Sr-Au-In compound Sr₂Au₃In₂ (space group Cmcm)
functional: DFT (r2SCAN)
cell volume: 723.0 Å³
number of formula units Z: 4

Sc-Co-In compound Sc₆Co₂In (space group Immm)
functional: DFT (PBE)
conventional cell volume (Z = 4): 734.0 Å³
volume per atom: 20.39 Å³

Na₂O₇Se₂ (space group C2/c)
functional: hybrid DFT (HSE06)
volume of the conventional unit cell: 643.7 Å³
number of formula units Z: 4
volume per atom: 14.63 Å³

HfZr3Zn2 (space group P4mm)
functional: BEEF-vdW
unit cell volume: 123.0 Å³
number of formula units Z: 1
volume per atom: 20.49 Å³